Simulation summary

Crystal, Space group, System, Functional, Result
monoclinic BiO4Rb2Sb, C2, "+3% uniaxial strain along [100], other dimensions held", optPBE-vdW, total energy per atom referenced to zero strain 2.386 meV/atom; uniaxial stress σ (positive in tension) 1.342 GPa
trigonal MgS2SeZn2, P3m1, +1% biaxial strain in the (0001) plane, DFT-PBEsol, total energy per atom referenced to zero strain 1.569 meV/atom; average in-plane stress (tensile positive) 1.225 GPa
Hg2Zn4S3Se3, P3m1, -1% uniaxial strain along [0001], DFT-PBEsol, total energy per atom referenced to zero strain 0.657 meV/atom; uniaxial stress σ (positive in tension) -0.922 GPa
tetragonal HI2K, I4/mcm, +1.5% biaxial strain in the (001) plane, PBEsol+D3(BJ), total energy per atom referenced to zero strain 1.229 meV/atom; average in-plane stress (tensile positive) 0.512 GPa
orthorhombic AlTi5, Cmmm, -0.8% biaxial strain in the (001) plane, EAM (force field), total energy per atom referenced to zero strain 0.980 meV/atom; average in-plane stress (tensile positive) -1.161 GPa
K5H4F, R-3m, +2.4% shear strain between [0001] and [11-20], AM05, total energy per atom referenced to zero strain 0.490 meV/atom; tangential stress 0.297 GPa
M'-yttrium orthotantalate, -, +3.6% shear strain between [100] and [010], DFT-PBEsol, total energy per atom referenced to zero strain 3.563 meV/atom; tangential stress 2.616 GPa
rhombohedral HgMg2Se5Zn2, R3m, +3% uniaxial strain along [11-20], DFT-r2SCAN, total energy per atom referenced to zero strain 3.752 meV/atom; uniaxial stress σ (positive in tension) 1.558 GPa
Rb4SSe, P4/mmm, -0.5% biaxial strain in the (001) plane, WC, total energy per atom referenced to zero strain 0.240 meV/atom; average in-plane stress (tensile positive) -0.160 GPa
orthorhombic aluminium tetraoxycarbide (Al4CO4), Cmc21, +0.5% uniaxial strain along [001], MACE-MPA-0 (machine-learned potential), total energy per atom referenced to zero strain 0.149 meV/atom; uniaxial stress σ (positive in tension) 0.764 GPa
rhombohedral platinum (Pt), R-3m, +2% biaxial strain in the (0001) plane, PET-MAD-S 1.6 (machine-learned potential), total energy per atom referenced to zero strain 8.462 meV/atom; average in-plane stress (tensile positive) 4.089 GPa
tetragonal BaCa2OSb2Sr, I4mm, "-3.6% biaxial strain in the (001) plane, other dimensions held", rSCAN, total energy per atom referenced to zero strain 33.01 meV/atom; average in-plane stress (tensile positive) -5.333 GPa
rhombohedral barium titanium oxide, -, +0.75% uniaxial strain along [11-20], DFT-PBEsol, total energy per atom referenced to zero strain 0.354 meV/atom; uniaxial stress σ (positive in tension) 1.115 GPa
orthorhombic dicalcium stannate (Ca2SnO4), Pbam, "+3% biaxial strain in the (001) plane, other dimensions held", DFT-r2SCAN, total energy per atom referenced to zero strain 21.14 meV/atom; average in-plane stress (tensile positive) 8.059 GPa
rhombohedral Al3O6Y, R3, +0.75% uniaxial strain along [0001], DFT-PBEsol, total energy per atom referenced to zero strain 0.460 meV/atom; uniaxial stress σ (positive in tension) 2.049 GPa
orthorhombic cadmium difluoride (CdF2), Pnma, +2% biaxial strain in the (010) plane, DFT-r2SCAN, total energy per atom referenced to zero strain 4.108 meV/atom; average in-plane stress (tensile positive) 3.023 GPa